Ti5In2C3 (space group #166) | phonons alone in PBEsol, at 300 K | electron λ_mfp(300 K): 16.1 nm